DFT results

Compound, Space group, System, Functional, Remark, Heat of formation [eV atom⁻¹]
Cu5In2Ir5, P2/c, 2/2 SL, GGA-PBEsol, -, 0.25
C3NTi3V, R3m, -, PET-MAD-S 1.6 (machine-learned potential), -, -1.20
NbPd2Rh3, P-3m1, -, r²SCAN, -, -0.37
ordered In0.25Al0.25Ga0.5P0.25Sb0.75, Cm, -, OFR2, -, -0.21
InSTe, P2_1/c, -, PBEsol+D3(BJ), doubtful: it includes the strain energy of another functional's geometry, -0.39
Ga3Ir2Y, Cmcm, -, r²SCAN, -, -0.72
LiCeIn2Br6, P21/c, -, r2SCAN+U, -, -1.53
Al9Nb2Ta, C2/m, -, GGA-PBEsol, -, -0.40
Na10LiAl11O22, Cm, -, r²SCAN, -, -2.80
CoMn2Po, P4/nmm, -, r²SCAN, -, -0.14
Ge5P6Pb, Cm, -, rVV10, -, 0.09
ordered Zn0.2Hg0.8Se0.4Te0.6, C2/m, -, GGA-PBEsol, -, -0.11
Ni5ScTi4, P4/mmm, -, r²SCAN, -, -0.37
N4OS2Ta2Th2, I4/mmm, -, r²SCAN, -, -2.06
Ir23La6Nd4, C2/m, -, r²SCAN, -, -0.67
AgCoGa4Sc2, Amm2, -, r²SCAN, -, -0.43